Calculated properties

With r²SCAN+rVV10, we obtain for YAsTe in #62 a magnetic moment of 0.00 μB/formula unit.
Calculations on Zr2Ti2PbGa in I4mm with HSE06 (remark: another spin order may be lower) yield a magnetic moment of 2.44 μB/formula unit.
Calculations on Mg₃HfO₅ in #31 with r²SCAN yield a magnetic moment of 0.00 μB/formula unit.
With r²SCAN, we obtain for KNiGa4Ge2 in P4/mmm a magnetic moment of 0.00 μB/formula unit.
Calculations on Eu₂GeOsO₈ in #5 with r²SCAN yield a magnetic moment of 14.00 μB/formula unit.
With r²SCAN, we obtain for Y₁₅WAu₁₆ in #225 a magnetic moment of 2.54 μB/formula unit.
Calculations on PdGa₅ in #140 with r²SCAN yield a magnetic moment of 0.00 μB/formula unit.
Calculations on PtS₂ in #164 with vdW-DF-cx yield a magnetic moment of 0.00 μB/formula unit.
With r²SCAN, we obtain for AgZn₂GaSe₄ in #121 a magnetic moment of 0.00 μB/formula unit.
With HSE06, we obtain for CoMn₃B₂ in #42 (remark: another spin order may be lower) a magnetic moment of 11.97 μB/formula unit.
Calculations on Sr2PCl in I41/amd with r²SCAN+rVV10 yield a magnetic moment of 0.00 μB/formula unit.
With r²SCAN, we obtain for CsLiZnO₂ in #119 a magnetic moment of 0.00 μB/formula unit.
With r²SCAN+rVV10, we obtain for Mg₃SbAs in #24 a magnetic moment of 0.00 μB/formula unit.
With r²SCAN, we obtain for VWMnCo₉ in #160 a magnetic moment of 13.04 μB/formula unit.
Calculations on ScTi₃Sb₄ in #194 with r²SCAN+rVV10 (remark: the magnetic order is undecided) yield a magnetic moment of 0.00 μB/formula unit.
Calculations on BaIrAs₂ in #63 with r²SCAN yield a magnetic moment of 0.00 μB/formula unit.
Calculations on MgZr₄N₅ in #87 with r²SCAN yield a magnetic moment of 0.00 μB/formula unit.
Calculations on ZnCdMnNbO₆ in #1 with r²SCAN (remark: another spin order may be lower) yield a magnetic moment of 4.0 μB/formula unit.
With r²SCAN, we obtain for NaY₅S₈ in #82 a magnetic moment of 0.00 μB/formula unit.
With r²SCAN, we obtain for Nb5ZnSb2 in I4/mcm a magnetic moment of 0.00 μB/formula unit.
With HSE06, we obtain for olivine LiYGeO₄ a magnetic moment of 0.00 μB/formula unit.
Calculations on Rb₂KUF₆ in #14 with r²SCAN+U yield a magnetic moment of 3.0 μB/formula unit.
With r²SCAN+rVV10, we obtain for BaThAs₂ in #194 a magnetic moment of 0.00 μB/formula unit.
With r²SCAN, we obtain for MgMnGe₂O₆ in #15 a magnetic moment of 0.00 μB/formula unit.